formula  symmetry  functional  remark  result
SrIn2  P6_3/mmc  HSE06+SOC  -  intrinsic electrical conductivity in the a direction divided by the relaxation time at 300 K 68 ×10¹⁸ per Ω m s; intrinsic electrical conductivity in the a direction divided by the relaxation time at 600 K 71 ×10¹⁸ per Ω m s; intrinsic electrical conductivity in the a direction divided by the relaxation time at 900 K 77 ×10¹⁸ per Ω m s; undoped electrical conductivity over relaxation time along the c axis at 300 K 27 ×10¹⁸ per Ω m s; undoped electrical conductivity over relaxation time along the c axis at 600 K 30 ×10¹⁸ per Ω m s; undoped electrical conductivity over relaxation time along the c axis at 900 K 34 ×10¹⁸ per Ω m s
BiInSe3  R3m  HSE06+SOC  -  electrical conductivity per relaxation time σ/τ of the undoped material at 300 K 5.2e-06 ×10¹⁸ per Ω m s; electrical conductivity per relaxation time σ/τ of the undoped material at 600 K 0.0060 ×10¹⁸ per Ω m s; electrical conductivity per relaxation time σ/τ of the undoped material at 900 K 0.084 ×10¹⁸ per Ω m s
Mg2Ga2Se5  P-3m1  r2SCAN+SOC  The undoped crystal's own electrons and holes change the coefficient by 10 μV/K or more up to 10¹⁸ per cm³ at 900 K, and the second set's often at heavier doping and lower temperature too. Those values hang on the gap, and on giving electrons and holes the same relaxation time. r2SCAN usually makes a gap too narrow. HSE06 gives these bands a gap of 1.24 eV  intrinsic electrical conductivity in the a direction divided by the relaxation time at 600 K 0.0016 ×10¹⁸ per Ω m s; intrinsic electrical conductivity in the a direction divided by the relaxation time at 900 K 0.043 ×10¹⁸ per Ω m s; undoped electrical conductivity over relaxation time along the c axis at 600 K 0.00067 ×10¹⁸ per Ω m s; undoped electrical conductivity over relaxation time along the c axis at 900 K 0.016 ×10¹⁸ per Ω m s
In3AlAs4  P-43m  HSE06+SOC  -  electrical conductivity per relaxation time σ/τ of the undoped material at 600 K 0.00045 ×10¹⁸ per Ω m s; electrical conductivity per relaxation time σ/τ of the undoped material at 900 K 0.017 ×10¹⁸ per Ω m s
stannite Cu2HgSiTe4  I-42m  r2SCAN+SOC  The undoped crystal's own electrons and holes change the coefficient by 10 μV/K or more up to 10¹⁸ per cm³ at 300 K, up to 10¹⁹ at 600 K and up to 10²⁰ at 900 K, and the second set's often at heavier doping and lower temperature too. Those values, of which some even have their sign reversed, hang on the gap, and on giving electrons and holes the same relaxation time. r2SCAN usually makes a gap too narrow. HSE06 gives these bands a gap of 0.65 eV  electrical conductivity per relaxation time σ/τ of the undoped material at 300 K 0.073 ×10¹⁸ per Ω m s; electrical conductivity per relaxation time σ/τ of the undoped material at 600 K 0.90 ×10¹⁸ per Ω m s; electrical conductivity per relaxation time σ/τ of the undoped material at 900 K 2.7 ×10¹⁸ per Ω m s
In4As3P  Pmm2  r2SCAN+SOC  The undoped crystal's own electrons and holes change the coefficient by 10 μV/K or more up to 10¹⁸ per cm³ at 600 K and up to 10¹⁹ at 900 K, and the second set's often at heavier doping and lower temperature too. Those values, of which some even have their sign reversed, hang on the gap, and on giving electrons and holes the same relaxation time. r2SCAN usually makes a gap too narrow. HSE06 gives these bands a gap of 0.59 eV  electrical conductivity per relaxation time σ/τ of the undoped material at 900 K 0.71 ×10¹⁸ per Ω m s
HfGa2  I4_1/amd  HSE06+SOC  -  intrinsic electrical conductivity in the a direction divided by the relaxation time at 300 K 430 ×10¹⁸ per Ω m s; intrinsic electrical conductivity in the a direction divided by the relaxation time at 600 K 430 ×10¹⁸ per Ω m s; intrinsic electrical conductivity in the a direction divided by the relaxation time at 900 K 430 ×10¹⁸ per Ω m s; undoped electrical conductivity over relaxation time along the c axis at 300 K 260 ×10¹⁸ per Ω m s; undoped electrical conductivity over relaxation time along the c axis at 600 K 250 ×10¹⁸ per Ω m s; undoped electrical conductivity over relaxation time along the c axis at 900 K 250 ×10¹⁸ per Ω m s
AuSnAs  C2  HSE06+SOC  -  electrical conductivity per relaxation time σ/τ of the undoped material at 300 K 0.084 ×10¹⁸ per Ω m s; electrical conductivity per relaxation time σ/τ of the undoped material at 600 K 1.2 ×10¹⁸ per Ω m s; electrical conductivity per relaxation time σ/τ of the undoped material at 900 K 4.5 ×10¹⁸ per Ω m s